Simulation summary

ThBeSn (P63/mmc) was studied in r2SCAN meta-GGA, where its minimum beryllium–tin bond distance d_min equals 2.43 Å and its minimum thorium–beryllium bond distance d_min equals 3.28 Å. Zr8Cu3Zn (No. 123) was studied in r2SCAN meta-GGA, where its minimum zirconium–copper bond distance d_min equals 2.85 Å and its minimum zirconium–zinc bond distance d_min equals 2.91 Å. Within r2SCAN meta-GGA, Ti2CrRu (No. 123) is found to have a minimum titanium–chromium bond distance d_min of 2.66 Å and a minimum titanium–ruthenium bond distance d_min of 2.66 Å. Within r2SCAN meta-GGA, MgPdSn2 (No. 63) is found to have a minimum palladium–tin bond distance d_min of 2.79 Å and a minimum magnesium–palladium bond distance d_min of 2.87 Å. EuCuO2 (R-3m) was studied in r2SCAN+U, where its minimum copper–oxygen bond distance d_min equals 1.81 Å and its minimum europium–oxygen bond distance d_min equals 2.34 Å. Within r2SCAN meta-GGA, Ca2Ni2Si (No. 71) is found to have a minimum nickel–silicon bond distance d_min of 2.31 Å and a minimum calcium–nickel bond distance d_min of 2.96 Å. Mg2Pd8As (No. 71) was studied in r2SCAN meta-GGA, where its minimum palladium–arsenic bond distance d_min equals 2.39 Å, its minimum magnesium–palladium bond distance d_min equals 2.71 Å and its closest Pd–Pd contact distance equals 2.71 Å. Within r2SCAN meta-GGA, LaYPdCu (No. 216) is found to have a minimum lanthanum–copper bond distance d_min of 3.10 Å, a minimum lanthanum–palladium bond distance d_min of 3.10 Å and a minimum yttrium–palladium bond distance d_min of 3.10 Å. IrPTe (No. 31) was studied in r2SCAN meta-GGA, where its minimum iridium–phosphorus bond distance d_min equals 2.39 Å and its minimum phosphorus–tellurium bond distance d_min equals 2.56 Å. Within r2SCAN meta-GGA, La2PdAl4Ge2 (No. 139) is found to have a minimum palladium–aluminum bond distance d_min of 2.56 Å, a minimum aluminum–germanium bond distance d_min of 2.80 Å and a minimum lanthanum–germanium bond distance d_min of 3.12 Å. Zr3FePd12 (P4/mmm) was studied in r2SCAN meta-GGA, where its minimum iron–palladium bond distance d_min equals 2.75 Å, its closest Pd–Pd contact distance equals 2.75 Å and its minimum zirconium–palladium bond distance d_min equals 2.77 Å. Mn4CoRu3 (No. 123) was studied in r2SCAN meta-GGA, where its minimum manganese–cobalt bond distance d_min equals 2.50 Å and its minimum manganese–ruthenium bond distance d_min equals 2.58 Å. HfAgZn2 (No. 63) was studied in r2SCAN meta-GGA, where its closest Zn–Zn contact distance equals 2.45 Å, its minimum silver–zinc bond distance d_min equals 2.57 Å and its minimum hafnium–silver bond distance d_min equals 2.85 Å. CsAcMo2O8 (No. 164) was studied in r2SCAN meta-GGA, where its minimum molybdenum–oxygen bond distance d_min equals 1.72 Å, its minimum actinium–oxygen bond distance d_min equals 2.49 Å and its minimum cesium–oxygen bond distance d_min equals 3.26 Å. Within r2SCAN meta-GGA, HfIn2 (Pnma) is found to have a closest In–In contact distance of 2.94 Å and a minimum hafnium–indium bond distance d_min of 2.99 Å. NaTcRhP2 (No. 119) was studied in r2SCAN meta-GGA, where its minimum rhodium–phosphorus bond distance d_min equals 2.33 Å, its minimum technetium–phosphorus bond distance d_min equals 2.33 Å and its minimum sodium–phosphorus bond distance d_min equals 3.12 Å. Within r2SCAN+U, Ga2TiF8 (No. 12) is found to have a minimum gallium–fluorine bond distance d_min of 1.86 Å and a minimum titanium–fluorine bond distance d_min of 1.88 Å. Within r2SCAN+rVV10, In3SbSe6 (P21/m) is found to have a minimum indium–selenium bond distance d_min of 2.64 Å and a minimum antimony–selenium bond distance d_min of 2.69 Å. ScMgIrCu (F-43m) was studied in r2SCAN meta-GGA, where its minimum magnesium–iridium bond distance d_min equals 2.74 Å, its minimum scandium–copper bond distance d_min equals 2.74 Å and its minimum scandium–iridium bond distance d_min equals 2.74 Å. IrAg2Ga8 (No. 12) was studied in r2SCAN meta-GGA, where its minimum iridium–gallium bond distance d_min equals 2.48 Å, its closest Ga–Ga contact distance equals 2.53 Å and its minimum silver–gallium bond distance d_min equals 2.62 Å. Ca3BiO3Cl3 (No. 62) was studied in r2SCAN meta-GGA, where its minimum bismuth–oxygen bond distance d_min equals 2.09 Å, its minimum calcium–oxygen bond distance d_min equals 2.25 Å and its minimum calcium–chlorine bond distance d_min equals 2.73 Å. ZnTlSb (No. 62) was studied in r2SCAN+rVV10, where its minimum zinc–antimony bond distance d_min equals 2.71 Å and its minimum zinc–thallium bond distance d_min equals 3.23 Å. Within r2SCAN meta-GGA, Bi3O4At (No. 123) is found to have a minimum bismuth–oxygen bond distance d_min of 2.26 Å and a minimum bismuth–astatine bond distance d_min of 3.73 Å. Within r2SCAN+U+rVV10, BaCuCo2Cl8 (No. 2) is found to have a minimum cobalt–chlorine bond distance d_min of 2.24 Å, a minimum copper–chlorine bond distance d_min of 2.30 Å and a minimum barium–chlorine bond distance d_min of 3.25 Å.